With r²SCAN, we obtain for RbTlO2 (No. 166) a field gradient Vzz (O) of -3.80 ×10²¹ V/m², a field gradient's asymmetry (O) of 0.00, a quadrupole coupling size (O) of 2.35 MHz and a highest NQR line (O) of 0.706 MHz.

Calculations on CaPtTeO6 (P-31c) with r²SCAN yield a field gradient Vzz (O) of -13.4 ×10²¹ V/m², a field gradient's asymmetry (O) of 0.60, a quadrupole coupling size (O) of 8.32 MHz and a highest NQR line (O) of 2.35 MHz.

With r²SCAN, we obtain for Rb2Pb2O3 (No. 199) a field gradient Vzz (O) of 9.82 ×10²¹ V/m², a field gradient's asymmetry (O) of 0.07, a quadrupole coupling size (O) of 6.08 MHz and a highest NQR line (O) of 1.82 MHz.

Calculations on LaSbSe (No. 44) with r2SCAN+rVV10 yield a field gradient Vzz (La) of 1.33 ×10²¹ V/m², a field gradient's asymmetry (La) of 0.02, a quadrupole coupling size (La) of 6.62 MHz, a highest NQR line (La) of 1.42 MHz, a field gradient Vzz (Se) of -4.88 ×10²¹ V/m² and a field gradient's asymmetry (Se) of 0.01.

With r2SCAN+rVV10, we obtain for C10H10AgBF4N4S (No. 18) a field gradient Vzz (Ag) of -1.51 ×10²¹ V/m², a field gradient's asymmetry (Ag) of 0.27, a field gradient Vzz (B) of -0.028 ×10²¹ V/m², a field gradient's asymmetry (B) of 0.89, a quadrupole coupling size (B) of 0.028 MHz and a highest NQR line (B) of 0.015 MHz.

Calculations on Sc2Pt2Ga (C2/c) with r²SCAN yield a field gradient Vzz (Sc) of 1.71 ×10²¹ V/m², a field gradient's asymmetry (Sc) of 0.75, a quadrupole coupling size (Sc) of 9.11 MHz, a highest NQR line (Sc) of 1.83 MHz, a field gradient Vzz (Ga) of -4.57 ×10²¹ V/m² and a field gradient's asymmetry (Ga) of 0.02.

With r²SCAN, we obtain for RhAs3 (No. 204) a field gradient Vzz (Rh) of -2.41 ×10²¹ V/m², a field gradient's asymmetry (Rh) of 0.00, a field gradient Vzz (As) of -14.1 ×10²¹ V/m², a field gradient's asymmetry (As) of 0.64, a quadrupole coupling size (As) of 106 MHz and a highest NQR line (As) of 56.5 MHz.

With r²SCAN, we obtain for Y2IrPdSi4 (No. 38) a field gradient Vzz (Pd) of -1.90 ×10²¹ V/m², a field gradient's asymmetry (Pd) of 0.67, a quadrupole coupling size (Pd) of 30.3 MHz and a highest NQR line (Pd) of 8.45 MHz.

With r2SCAN+U+rVV10, we obtain for Mn3Sb2O4I4 (No. 64) a field gradient Vzz (Sb) of -38.4 ×10²¹ V/m², a field gradient's asymmetry (Sb) of 0.53, a quadrupole coupling size (Sb) of 504 MHz and a highest NQR line (Sb) of 144 MHz.

Calculations on PuRh2Au (No. 123) with r²SCAN yield a field gradient Vzz (Rh) of -8.00 ×10²¹ V/m².

With r²SCAN, we obtain for Ti3SiC (No. 62) a field gradient Vzz (Si) of 3.14 ×10²¹ V/m², a field gradient's asymmetry (Si) of 0.61, a field gradient Vzz (C) of -0.48 ×10²¹ V/m² and a field gradient's asymmetry (C) of 0.80.

Calculations on Ba2CrN3 (No. 2) with r²SCAN yield a field gradient Vzz (Cr) of 4.63 ×10²¹ V/m², a field gradient's asymmetry (Cr) of 0.98, a quadrupole coupling size (Cr) of 16.8 MHz and a highest NQR line (Cr) of 9.65 MHz.

Calculations on Sc3AuN (Pm-3m) with r²SCAN yield a field gradient Vzz (Sc) of -6.88 ×10²¹ V/m², a field gradient's asymmetry (Sc) of 0.00, a quadrupole coupling size (Sc) of 36.6 MHz, a highest NQR line (Sc) of 7.84 MHz, a field gradient Vzz (Au) of 0.00 ×10²¹ V/m² and a field gradient Vzz (N) of 0.00 ×10²¹ V/m².

Calculations on ordered Cd0.5Zn0.5S (No. 26) with r²SCAN yield a field gradient Vzz (Cd) of -2.55 ×10²¹ V/m², a field gradient's asymmetry (Cd) of 0.01, a field gradient Vzz (Zn) of 0.87 ×10²¹ V/m², a field gradient's asymmetry (Zn) of 0.67, a quadrupole coupling size (Zn) of 2.55 MHz and a highest NQR line (Zn) of 0.714 MHz.

With r²SCAN, we obtain for CaSiTeO6 (P-31c) a field gradient Vzz (Te) of 3.92 ×10²¹ V/m², a field gradient's asymmetry (Te) of 0.00, a field gradient Vzz (O) of 10.0 ×10²¹ V/m², a field gradient's asymmetry (O) of 0.77, a quadrupole coupling size (O) of 6.21 MHz and a highest NQR line (O) of 1.71 MHz.

With r²SCAN, we obtain for La2YZrP4 (No. 10) a field gradient Vzz (Y) of 0.76 ×10²¹ V/m², a field gradient's asymmetry (Y) of 0.66, a field gradient Vzz (Zr) of -1.43 ×10²¹ V/m², a field gradient's asymmetry (Zr) of 0.80, a quadrupole coupling size (Zr) of 6.10 MHz and a highest NQR line (Zr) of 1.67 MHz.

With r²SCAN, we obtain for Lu2Ti4O11 (No. 15) a field gradient Vzz (Lu) of 10.6 ×10²¹ V/m², a field gradient's asymmetry (Lu) of 0.90, a quadrupole coupling size (Lu) of 892 MHz and a highest NQR line (Lu) of 175 MHz.

With r²SCAN, we obtain for Ba3Zn4Al4 (No. 217) a field gradient Vzz (Ba) of -13.2 ×10²¹ V/m², a field gradient's asymmetry (Ba) of 0.00, a quadrupole coupling size (Ba) of 75.5 MHz, a highest NQR line (Ba) of 37.8 MHz, a field gradient Vzz (Zn) of -1.46 ×10²¹ V/m² and a field gradient's asymmetry (Zn) of 0.00.

Calculations on La3InGe2 (No. 71) with r²SCAN yield a field gradient Vzz (In) of -21.6 ×10²¹ V/m², a field gradient's asymmetry (In) of 0.11, a quadrupole coupling size (In) of 403 MHz, a highest NQR line (In) of 67.0 MHz, a field gradient Vzz (Ge) of -5.64 ×10²¹ V/m² and a field gradient's asymmetry (Ge) of 0.98.

With r²SCAN, we obtain for SrRhSn2 (No. 63) a field gradient Vzz (Sn) of 12.8 ×10²¹ V/m² and a field gradient's asymmetry (Sn) of 0.34.

Calculations on CaScBi2 (No. 166) with r2SCAN+rVV10 yield a field gradient Vzz (Ca) of -0.10 ×10²¹ V/m², a field gradient's asymmetry (Ca) of 0.00, a quadrupole coupling size (Ca) of 0.099 MHz, a highest NQR line (Ca) of 0.021 MHz, a field gradient Vzz (Sc) of -0.11 ×10²¹ V/m² and a field gradient's asymmetry (Sc) of 0.00.

With r²SCAN, we obtain for ordered PtGe0.5Si0.5 (No. 26) a field gradient Vzz (Ge) of -6.75 ×10²¹ V/m², a field gradient's asymmetry (Ge) of 0.92, a quadrupole coupling size (Ge) of 32.0 MHz, a highest NQR line (Ge) of 4.94 MHz, a field gradient Vzz (Si) of 3.84 ×10²¹ V/m² and a field gradient's asymmetry (Si) of 0.89.

Calculations on Ba2CaMnV2F14 (C2/c) with r2SCAN+U yield a field gradient Vzz (Ba) of 5.12 ×10²¹ V/m², a field gradient's asymmetry (Ba) of 0.43, a quadrupole coupling size (Ba) of 29.2 MHz, a highest NQR line (Ba) of 15.0 MHz, a field gradient Vzz (Ca) of -3.18 ×10²¹ V/m² and a field gradient's asymmetry (Ca) of 0.91.

Calculations on PbGaO2Cl (No. 11) with r2SCAN+rVV10 yield a field gradient Vzz (Cl) of 14.5 ×10²¹ V/m², a field gradient's asymmetry (Cl) of 0.08, a quadrupole coupling size (Cl) of 28.7 MHz and a highest NQR line (Cl) of 14.4 MHz.

With r²SCAN, we obtain for BaAuZnSn2 (No. 119) a field gradient Vzz (Ba) of 0.75 ×10²¹ V/m², a field gradient's asymmetry (Ba) of 0.00, a quadrupole coupling size (Ba) of 4.27 MHz, a highest NQR line (Ba) of 2.13 MHz, a field gradient Vzz (Zn) of -2.82 ×10²¹ V/m² and a field gradient's asymmetry (Zn) of 0.00.

With r2SCAN+rVV10, we obtain for RbCl4F (No. 15) a field gradient Vzz (Rb) of -3.53 ×10²¹ V/m², a field gradient's asymmetry (Rb) of 0.93, a quadrupole coupling size (Rb) of 11.4 MHz, a highest NQR line (Rb) of 6.46 MHz, a field gradient Vzz (F) of -9.31 ×10²¹ V/m² and a field gradient's asymmetry (F) of 0.40.

Calculations on ordered Zr0.5Ti0.5Cu2 (No. 123) with r²SCAN yield a field gradient Vzz (Zr) of 3.94 ×10²¹ V/m², a field gradient's asymmetry (Zr) of 0.00, a quadrupole coupling size (Zr) of 16.8 MHz, a highest NQR line (Zr) of 5.03 MHz, a field gradient Vzz (Ti) of 2.58 ×10²¹ V/m² and a field gradient's asymmetry (Ti) of 0.00.

Calculations on C15 TmPt2 with r²SCAN yield a field gradient Vzz (Tm) of 0.00 ×10²¹ V/m².

Calculations on K3CaMg2F9 (No. 164) with r²SCAN yield a field gradient Vzz (Ca) of -1.02 ×10²¹ V/m², a field gradient's asymmetry (Ca) of 0.00, a quadrupole coupling size (Ca) of 1.01 MHz, a highest NQR line (Ca) of 0.216 MHz, a field gradient Vzz (Mg) of 0.10 ×10²¹ V/m² and a field gradient's asymmetry (Mg) of 0.00.

With r²SCAN, we obtain for MnNiAl12 (No. 38) a field gradient Vzz (Mn) of -1.79 ×10²¹ V/m², a field gradient's asymmetry (Mn) of 0.36, a quadrupole coupling size (Mn) of 14.3 MHz, a highest NQR line (Mn) of 4.18 MHz, a field gradient Vzz (Ni) of 0.66 ×10²¹ V/m² and a field gradient's asymmetry (Ni) of 0.85.

Calculations on KCd(NO2)3 (No. 146) with r²SCAN yield a field gradient Vzz (K) of -0.26 ×10²¹ V/m², a field gradient's asymmetry (K) of 0.00, a quadrupole coupling size (K) of 0.386 MHz, a highest NQR line (K) of 0.193 MHz, a field gradient Vzz (Cd) of -2.13 ×10²¹ V/m² and a field gradient's asymmetry (Cd) of 0.00.

With r²SCAN, we obtain for Sc3Ni4Si4 (No. 71) a field gradient Vzz (Ni) of -3.34 ×10²¹ V/m², a field gradient's asymmetry (Ni) of 0.48, a quadrupole coupling size (Ni) of 13.1 MHz and a highest NQR line (Ni) of 6.78 MHz.